Calculated properties

Crystal & Space group & Method & Result \\
\hline
Ca$_2$IrPt$_3$Ga$_4$ & P$\bar{4}$m2, no. 115 & DFT-r2SCAN & imaginary part of the dielectric constant due to interband transitions at 0.5 eV 69; imaginary part of the dielectric constant due to interband transitions at 0.75 eV 67; imaginary part of the dielectric constant due to interband transitions at 1 eV 37; imaginary part of the dielectric constant due to interband transitions at 1.25 eV 26; imaginary part of the dielectric constant due to interband transitions at 1.5 eV 26; imaginary part of the dielectric constant due to interband transitions at 2 eV 20 \\
Sr$_3$Ni$_4$In$_2$ & C2/m, no. 12 & DFT-r2SCAN & imaginary part of the dielectric constant due to interband transitions at 3 eV 7.4; imaginary part of the dielectric constant due to interband transitions at 5 eV 3.3 \\
Sc$_5$Mg$_2$Pd$_2$Pt & P4/mbm, no. 127 & DFT-r2SCAN & imaginary part of the dielectric constant due to interband transitions at 0.5 eV 83; imaginary part of the dielectric constant due to interband transitions at 0.75 eV 52; imaginary part of the dielectric constant due to interband transitions at 1 eV 33; imaginary part of the dielectric constant due to interband transitions at 1.25 eV 25; imaginary part of the dielectric constant due to interband transitions at 1.5 eV 22; imaginary part of the dielectric constant due to interband transitions at 2 eV 18 \\
BaAgAuSb$_2$ & P4/nmm, no. 129 & r²SCAN+rVV10 & imaginary part of the dielectric constant due to interband transitions at 0.5 eV 32; imaginary part of the dielectric constant due to interband transitions at 0.75 eV 16; imaginary part of the dielectric constant due to interband transitions at 1 eV 13; imaginary part of the dielectric constant due to interband transitions at 1.25 eV 7.7; imaginary part of the dielectric constant due to interband transitions at 1.5 eV 5.5; imaginary part of the dielectric constant due to interband transitions at 2 eV 13 \\
Ba3Pd4Au4 & I-43m & DFT-r2SCAN & imaginary part of the dielectric constant due to interband transitions at 0.5 eV 1.6; imaginary part of the dielectric constant due to interband transitions at 0.75 eV 19; imaginary part of the dielectric constant due to interband transitions at 1 eV 34; imaginary part of the dielectric constant due to interband transitions at 1.25 eV 33; imaginary part of the dielectric constant due to interband transitions at 1.5 eV 28; imaginary part of the dielectric constant due to interband transitions at 2 eV 18 \\
La8AgAl2 & Immm & DFT-r2SCAN & imaginary part of the dielectric constant due to interband transitions at 3 eV 8.7; imaginary part of the dielectric constant due to interband transitions at 5 eV 4.6 \\
Mg$_3$Pt$_4$Si$_2$ & C2/m, no. 12 & DFT-r2SCAN & imaginary part of the dielectric constant due to interband transitions at 3 eV 9.4; imaginary part of the dielectric constant due to interband transitions at 5 eV 5.9 \\
Sr$_2$PtSi$_2$ & C2/m, no. 12 & DFT-r2SCAN & imaginary part of the dielectric constant due to interband transitions at 0.5 eV 50; imaginary part of the dielectric constant due to interband transitions at 0.75 eV 18; imaginary part of the dielectric constant due to interband transitions at 1 eV 12; imaginary part of the dielectric constant due to interband transitions at 1.25 eV 11; imaginary part of the dielectric constant due to interband transitions at 1.5 eV 9.7; imaginary part of the dielectric constant due to interband transitions at 2 eV 8.3 \\
Sc$_2$NiGe & P2$_1$/m, no. 11 & DFT-r2SCAN & imaginary part of the dielectric constant due to interband transitions at 0.5 eV 37; imaginary part of the dielectric constant due to interband transitions at 0.75 eV 30; imaginary part of the dielectric constant due to interband transitions at 1 eV 42; imaginary part of the dielectric constant due to interband transitions at 1.25 eV 33; imaginary part of the dielectric constant due to interband transitions at 1.5 eV 25; imaginary part of the dielectric constant due to interband transitions at 2 eV 18 \\
Pd6PtGa2 & Fmmm & DFT-r2SCAN & imaginary part of the dielectric constant due to interband transitions at 0.5 eV 53; imaginary part of the dielectric constant due to interband transitions at 0.75 eV 44; imaginary part of the dielectric constant due to interband transitions at 1 eV 38; imaginary part of the dielectric constant due to interband transitions at 1.25 eV 30; imaginary part of the dielectric constant due to interband transitions at 1.5 eV 24; imaginary part of the dielectric constant due to interband transitions at 2 eV 16 \\
La$_2$InAl & Imm2, no. 44 & DFT-r2SCAN & imaginary part of the dielectric constant due to interband transitions at 0.5 eV 38; imaginary part of the dielectric constant due to interband transitions at 0.75 eV 40; imaginary part of the dielectric constant due to interband transitions at 1 eV 38; imaginary part of the dielectric constant due to interband transitions at 1.25 eV 34; imaginary part of the dielectric constant due to interband transitions at 1.5 eV 30; imaginary part of the dielectric constant due to interband transitions at 2 eV 25 \\
Y$_3$Mg$_9$Ag$_2$ & Immm, no. 71 & DFT-r2SCAN & imaginary part of the dielectric constant due to interband transitions at 0.5 eV 135; imaginary part of the dielectric constant due to interband transitions at 0.75 eV 61; imaginary part of the dielectric constant due to interband transitions at 1 eV 31; imaginary part of the dielectric constant due to interband transitions at 1.25 eV 19; imaginary part of the dielectric constant due to interband transitions at 1.5 eV 15; imaginary part of the dielectric constant due to interband transitions at 2 eV 10 \\
Sc$_3$Ni$_6$Zn$_2$ & Im$\bar{3}$m, no. 229 & DFT-r2SCAN & imaginary part of the dielectric constant due to interband transitions at 3 eV 9.9; imaginary part of the dielectric constant due to interband transitions at 5 eV 7.1 \\
Ba2IrZn2 & C2/m & DFT-r2SCAN & imaginary part of the dielectric constant due to interband transitions at 3 eV 9.4; imaginary part of the dielectric constant due to interband transitions at 5 eV 3.3 \\
IrPdP & P4/nmm & DFT-r2SCAN & imaginary part of the dielectric constant due to interband transitions at 0.5 eV 20; imaginary part of the dielectric constant due to interband transitions at 0.75 eV 19; imaginary part of the dielectric constant due to interband transitions at 1 eV 19; imaginary part of the dielectric constant due to interband transitions at 1.25 eV 20; imaginary part of the dielectric constant due to interband transitions at 1.5 eV 23; imaginary part of the dielectric constant due to interband transitions at 2 eV 22 \\
Hf$_4$Cu$_2$AsP & Pm, no. 6 & DFT-r2SCAN & imaginary part of the dielectric constant due to interband transitions at 0.5 eV 37; imaginary part of the dielectric constant due to interband transitions at 0.75 eV 30; imaginary part of the dielectric constant due to interband transitions at 1 eV 20; imaginary part of the dielectric constant due to interband transitions at 1.25 eV 16; imaginary part of the dielectric constant due to interband transitions at 1.5 eV 14; imaginary part of the dielectric constant due to interband transitions at 2 eV 13 \\